First-principles data

At the DFT-r2SCAN level, Mg4SnSb [No. 123] shows an elastic constant (C11) of 50.8 GPa, an elastic constant (C12) of 40.0 GPa, an elastic constant (C13) of 33.9 GPa, an elastic constant (C33) of 53.9 GPa, an elastic constant (C44) of 2.2 GPa and an elastic constant (C66) of 10.8 GPa.

At the DFT-r2SCAN level, Y2Ni3CuGa4 [No. 115] shows an elastic constant (C11) of 173 GPa, an elastic constant (C12) of 66.7 GPa, an elastic constant (C13) of 111 GPa, an elastic constant (C33) of 139 GPa, an elastic constant (C44) of 39.9 GPa and an elastic constant (C66) of 27.8 GPa.

According to DFT-r2SCAN, Ti3SiC [No. 62] has an elastic constant (C44) of 144 GPa, an elastic constant (C55) of 125 GPa and an elastic constant (C66) of 160 GPa.

At the DFT-r2SCAN level, CaCo2Ga2B [P4/mmm] shows an elastic constant (C11) of 280 GPa, an elastic constant (C12) of 33.4 GPa, an elastic constant (C13) of 58.7 GPa, an elastic constant (C33) of 191 GPa, an elastic constant (C44) of 75.8 GPa and an elastic constant (C66) of 52.6 GPa.

At the DFT-r2SCAN level, Sr2Ca2P2O [No. 139] shows an elastic constant (C11) of 136 GPa, an elastic constant (C12) of 29.1 GPa, an elastic constant (C13) of 26.6 GPa, an elastic constant (C33) of 118 GPa, an elastic constant (C44) of 38.7 GPa and an elastic constant (C66) of 50.4 GPa.

At the r2SCAN+U level, CaCoF6 [No. 148] shows an elastic constant (C15) of -14.6 GPa.

According to r2SCAN+rVV10, PdTe2 [P-3m1] has an elastic constant (C11) of 126 GPa, an elastic constant (C12) of 52.5 GPa, an elastic constant (C13) of 42.1 GPa, an elastic constant (C33) of 72.1 GPa, an elastic constant (C44) of 22.4 GPa and an elastic constant (C14) of -9.5 GPa.

According to r2SCAN+rVV10, AgInGeS4 [No. 82] has an elastic constant (C11) of 50.4 GPa, an elastic constant (C12) of 21.7 GPa, an elastic constant (C13) of 34.5 GPa, an elastic constant (C33) of 49.1 GPa, an elastic constant (C44) of 21.5 GPa and an elastic constant (C66) of 15.3 GPa.

According to DFT-r2SCAN, MgAgAu4 [No. 12] has an elastic constant (C46) of -10.4 GPa.

According to DFT-r2SCAN, Ni4RhGa5 [P4/mmm] has an elastic constant (C11) of 226 GPa, an elastic constant (C12) of 156 GPa, an elastic constant (C13) of 171 GPa, an elastic constant (C33) of 209 GPa, an elastic constant (C44) of 95.7 GPa and an elastic constant (C66) of 93.9 GPa.

At the DFT-r2SCAN level, Ni3Pt2 [Pm] shows an elastic constant (C44) of 103 GPa, an elastic constant (C55) of 68.2 GPa, an elastic constant (C66) of 91.5 GPa, an elastic constant (C15) of -7.5 GPa, an elastic constant (C25) of -14.6 GPa and an elastic constant (C35) of 44.1 GPa.

At the DFT-r2SCAN level, BaIrF6 [R-3] shows an elastic constant (C11) of 76.7 GPa, an elastic constant (C12) of 22.0 GPa, an elastic constant (C13) of 22.3 GPa, an elastic constant (C33) of 108 GPa, an elastic constant (C44) of 19.1 GPa and an elastic constant (C14) of -1.9 GPa.

At the r2SCAN+rVV10 level, CsSbCl6 [No. 15] shows an elastic constant (C11) of 27.2 GPa, an elastic constant (C12) of 7.6 GPa, an elastic constant (C13) of 9.1 GPa, an elastic constant (C22) of 21.7 GPa, an elastic constant (C23) of 8.3 GPa and an elastic constant (C33) of 27.8 GPa.

At the DFT-r2SCAN level, Ta2Co3Ni2 [No. 12] shows an elastic constant (C44) of 138 GPa, an elastic constant (C55) of 78.0 GPa, an elastic constant (C66) of 139 GPa, an elastic constant (C15) of -13.1 GPa, an elastic constant (C25) of 16.9 GPa and an elastic constant (C35) of 49.4 GPa.

According to DFT-r2SCAN, CaMg4Si2 [No. 136] has an elastic constant (C11) of 98.4 GPa, an elastic constant (C12) of 24.8 GPa, an elastic constant (C13) of 28.4 GPa, an elastic constant (C33) of 116 GPa, an elastic constant (C44) of 37.0 GPa and an elastic constant (C66) of 27.7 GPa.

At the r2SCAN+rVV10 level, ordered Cs0.4Li0.6I [No. 12] shows an elastic constant (C11) of 22.5 GPa, an elastic constant (C12) of 12.8 GPa, an elastic constant (C13) of 10.1 GPa, an elastic constant (C22) of 22.1 GPa, an elastic constant (C23) of 7.8 GPa and an elastic constant (C33) of 22.8 GPa.